{"compound": "Ba3Au3In", "space_group": "C2/m", "method": "DFT (r2SCAN)", "unit-cell volume [Å³]": 909.4, "number of atoms in the cell": 28}